Calculated properties

Q: What does DFT-r2SCAN give for Li3RhH4 (space group #63)?
A: The Pugh ratio (K/G) is 1.58, the longitudinal speed of sound is 5.15 km s⁻¹, the sound velocity v_T (shear mode) is 3.01 km s⁻¹, the average sound speed v_avg is 3.34 km s⁻¹, the Debye temp. is 475 K and the glass limit of κ_lat is 1.4 W/mK.

Task: estimate the DFT-r2SCAN result for Sc2RuPdC (space group #123).
Answer: ε′(633 nm) -2.9 and imaginary part of the dielectric function at 633 nm 9.9